DFT results

tetragonal Ni<sub>5</sub>LiP (P4/mmm), +4.5% [110] uniaxial strain | PBEsol+DMFT | electronic specific-heat coefficient γ: 28.581 mJ/(mol K²)
cubic LiVIrAl (F-43m), in the LiTaIrAl lattice | PBEsol+DMFT | electronic specific-heat coefficient γ: 0.520 mJ/(mol K²)